We ran r2SCAN+rVV10 on amorphous Al-Ge-Zr-La-O (cation ratio Al:Ge:Zr:La = 36:30:19:15) (remark: a learned potential made the glass; this method failed its lab check; its conductivities tend to be low) and found that its κ at room temperature in the Allen-Feldman model is 0.849 W m-1 K-1 and its thermal diffusivity a (T = 300 K) is 0.369 mm²/s.

We ran DFT-r2SCAN on copper aluminum sulfide (CuAl<sub>5</sub>S<sub>8</sub>) (F-43m, No. 216) (evaluated at temperature T = 600 K) and found that its κ<sub>lat</sub> is 3.8 W m-1 K-1, its monoisotopic lattice thermal conductivity is 3.8 W m-1 K-1, its κ<sub>ph</sub> with boundary scattering for 100 nm grains is 2.6 W m-1 K-1, its phonon thermal diffusivity is 1.7 mm²/s, its constant-volume heat capacity is 2.26 MJ/(m³ K) and its heat-capacity-weighted anharmonic linewidth (% of frequency) is 3.6.